Calculated properties

| crystal | symmetry | functional | wire-grid PER at 193 nm [dB] | optical transmission through the wire-grid polarizer (WGP) at 193 nm [%] |
|---|---|---|---|---|
| hexagonal yttrium indate | P63cm | Meep, on r2SCAN with the gap of HSE06 | 10.3 | 55 |